LiO8V3 (P21/m, monoclinic) by PBE+D3 → frequency of the highest optical mode at Γ with LO–TO splitting 1036 1/cm